Calculations on TlCu₂RuCl₈ (space group P1̄, #2) with r2SCAN+rVV10 yield an E above hull of 49 meV per atom, a cohesive energy (E_coh) of 3.17 eV/atom, a mass per unit volume of 4.14 g/cm³ and an energy of formation including the spin-orbit interaction of -0.836 eV/atom.
Calculations on Ca2Pt2Ga3Ge (space group Cm) with DFT-r2SCAN yield an ωp of 4.68 eV, a root-mean-square Fermi velocity of 6.79 ×10⁵ m/s, an electrical resistivity times electron MFP of 16.0 ×10⁻¹⁶ Ω m², an ωp,min of 3.91 eV, a plasma frequency along the direction where it is highest of 5.70 eV and a resistivity–mean free path product along the best axis of 11.1 ×10⁻¹⁶ Ω m².